Within r2SCAN, rhombohedral ScMo₂Fe₉ (R-3m) is found to have a d_NN(Fe–Fe) of 2.38 angstrom, a Mo–Fe nearest-neighbor distance of 2.74 angstrom and a Sc–Fe nearest-neighbor distance of 2.79 angstrom.
monoclinic Ca₅Sb₂ (C2/c) was studied in r2SCAN+rVV10, where its Ca–Sb nearest-neighbor distance equals 3.13 angstrom.
triclinic Ta₂Nb₆W (P-1) was studied in r2SCAN, where its d_NN(Nb–Nb) equals 2.79 angstrom, its Nb–W nearest-neighbor distance equals 2.79 angstrom and its Ta–Nb nearest-neighbor distance equals 2.84 angstrom.
rhombohedral Ba₆RuAu (R-3) was studied in r2SCAN, where its Ba–Ru nearest-neighbor distance equals 3.03 angstrom and its Ba–Au nearest-neighbor distance equals 3.32 angstrom.
Within r2SCAN, tetragonal Rb₃MnH₅ (I4/mcm) is found to have a Mn–H nearest-neighbor distance of 1.76 angstrom and a Rb–H nearest-neighbor distance of 2.90 angstrom.
Ba2HoUO6 (I4/m) was studied in r2SCAN+U, where its U–O nearest-neighbor distance equals 2.16 angstrom, its Ho–O nearest-neighbor distance equals 2.24 angstrom and its Ba–O nearest-neighbor distance equals 2.79 angstrom.
rhombohedral Mn₃W(PO₄)₆ (R3) was studied in r2SCAN+U, where its P–O nearest-neighbor distance equals 1.51 angstrom, its Mn–O nearest-neighbor distance equals 1.87 angstrom and its W–O nearest-neighbor distance equals 1.88 angstrom.
hexagonal Ba₂Pd (P6₃mc) was studied in r2SCAN+rVV10, where its Ba–Pd nearest-neighbor distance equals 3.14 angstrom.
Within r2SCAN, YPt2Ge2 (C2/m) is found to have a Pt–Ge nearest-neighbor distance of 2.50 angstrom and an Y–Ge nearest-neighbor distance of 2.98 angstrom.
Within r2SCAN, monoclinic Sc₅Ir (C2/m) is found to have a Sc–Ir nearest-neighbor distance of 2.70 angstrom and a d_NN(Sc–Sc) of 3.06 angstrom.
Within r2SCAN+rVV10, rhombohedral TlCeTeS (R3m) is found to have a Ce–S nearest-neighbor distance of 2.85 angstrom, a Ce–Te nearest-neighbor distance of 3.21 angstrom and a Tl–Te nearest-neighbor distance of 3.33 angstrom.
monoclinic BaNiScSe₃ (C2/m) was studied in r2SCAN, where its Ni–Se nearest-neighbor distance equals 2.38 angstrom, its Sc–Se nearest-neighbor distance equals 2.68 angstrom and its Ba–Se nearest-neighbor distance equals 3.24 angstrom.
orthorhombic LaZnIn₂ (Cmcm) was studied in r2SCAN, where its Zn–In nearest-neighbor distance equals 2.67 angstrom, its d_NN(In–In) equals 2.78 angstrom and its La–Zn nearest-neighbor distance equals 3.31 angstrom.
Within r2SCAN+rVV10, monoclinic C₁₂H₁₂BrNO₅ (P2₁) is found to have a H–O nearest-neighbor distance of 0.97 angstrom, a C–H nearest-neighbor distance of 1.08 angstrom, a C–O nearest-neighbor distance of 1.21 angstrom, an O–N nearest-neighbor distance of 1.23 angstrom, a d_NN(C–C) of 1.35 angstrom and a C–Br nearest-neighbor distance of 1.90 angstrom.
monoclinic Sr₆IrAu (C2/m) was studied in r2SCAN+rVV10, where its Sr–Ir nearest-neighbor distance equals 2.91 angstrom and its Sr–Au nearest-neighbor distance equals 3.10 angstrom.
Within r2SCAN, orthorhombic CaPtZn₂ (Pnma) is found to have a Pt–Zn nearest-neighbor distance of 2.55 angstrom and a Ca–Pt nearest-neighbor distance of 2.89 angstrom.
tetragonal Zr₄NiP (P4/mcc) was studied in r2SCAN, where its d_NN(Ni–Ni) equals 2.68 angstrom, its d_NN(P–P) equals 2.68 angstrom and its Zr–Ni nearest-neighbor distance equals 2.76 angstrom.
Within r2SCAN, hexagonal Y₃Ir₂PdSn₃ (P-62m) is found to have a Pd–Sn nearest-neighbor distance of 2.79 angstrom, an Ir–Sn nearest-neighbor distance of 2.81 angstrom and an Y–Ir nearest-neighbor distance of 3.00 angstrom.
cubic YAgAu₂ (Fm-3m) was studied in r2SCAN, where its Ag–Au nearest-neighbor distance equals 2.97 angstrom and its Y–Au nearest-neighbor distance equals 2.97 angstrom.
RuSb4 (C2/c) was studied in r2SCAN+rVV10, where its Ru–Sb nearest-neighbor distance equals 2.60 angstrom.
Within r2SCAN, triclinic Ag₂PbInF₈ (P-1) is found to have an In–F nearest-neighbor distance of 2.10 angstrom, an Ag–F nearest-neighbor distance of 2.20 angstrom and a Pb–F nearest-neighbor distance of 2.48 angstrom.
Within r2SCAN, tetragonal Nb₁₄VSn (P4/mmm) is found to have a d_NN(Nb–Nb) of 2.79 angstrom, a Nb–V nearest-neighbor distance of 2.82 angstrom and a Nb–Sn nearest-neighbor distance of 2.93 angstrom.
orthorhombic Cs₂HBO₂ (Cmc2₁) was studied in r2SCAN, where its H–B nearest-neighbor distance equals 1.29 angstrom, its B–O nearest-neighbor distance equals 1.34 angstrom and its Cs–O nearest-neighbor distance equals 2.98 angstrom.
rhombohedral Sr₃SmRhO₆ (R-3c) was studied in r2SCAN, where its Rh–O nearest-neighbor distance equals 2.09 angstrom, its Sm–O nearest-neighbor distance equals 2.33 angstrom and its Sr–O nearest-neighbor distance equals 2.55 angstrom.